formula, space group, method, remark, result
D0a Ni₃Nb, -, PBE, -, net magnetic moment 0.00 μB per formula unit
Mn₂Cu₃Ag₃O₁₀, P-1, r2SCAN+U, -, total magnetic moment 0.00 μB per formula unit
tetragonal CsO₂, -, BEEF-vdW, -, M_tot per f.u. 1.00 μB
Al₄Y₄O₁₁, P1, r2SCAN, -, total spin moment per formula unit 0.00 μB
AuZnF₃, P2₁/m, r2SCAN, -, magnetic moment 0.00 μB/formula unit
W₃Te₃Se, R-3, r2SCAN+rVV10, -, total spin moment 0.00 μB per formula unit
Nb₆B₂C, P-31m, r2SCAN, -, net magnetic moment 0.00 μB per formula unit
TlCeCoS3, P21/m, r2SCAN+rVV10, -, total spin moment 0.00 μB per formula unit
Zr2VWCo2Si4, C222, r2SCAN, another spin order may be lower, total magnetic moment 4.83 μB/formula unit
Ag₂Co₃Lu, P6/mmm, PBEsol, another spin order may be lower, total magnetic moment 4.10 μB per formula unit
CrCsTe₂, R3m, r2SCAN, -, net moment 0.00 μB/formula unit
SrCr3Mn4O12, Im-3, r2SCAN, another spin order may be lower, magnetic moment 24.0 μB/formula unit
Li2Tl2SiO4, I-42m, r2SCAN, -, net moment per formula unit 0.00 μB
RuCa₂O₄, Cmce, HSEsol, -, magnetic moment 2.00 μB/formula unit
BaFeO2, P3121, r2SCAN+U, -, total magnetic moment 0.00 μB per formula unit
UCaNa₂Te₄, P2/m, r2SCAN+rVV10, -, magnetic moment 2.0 μB per formula unit